Calculated properties

compound  space group  theory  result
Cu2ZnSnSe3S  Cm  r²SCAN  electrons per atom (filled shells, Sn 5p) 2.0; electrons per atom (filled shells, Se 4p) 4.8; band centre from the Fermi level (filled shells, Se 4p) -3.80 eV; electrons per atom (filled shells, S 3p) 4.9; band centre from the Fermi level (filled shells, S 3p) -4.36 eV
Rh₂NiSb  I4/mmm  r²SCAN  net magnetic moment 0.0 μB/atom